According to r2SCAN, Ca₂LaTaO₆ (Pc) (temp. 300 K) has a median free path (heat carriers) of 25 nm, a median speed (heat carriers) of 3.0 km/s and a median lifetime (heat carriers) of 8.1 ps.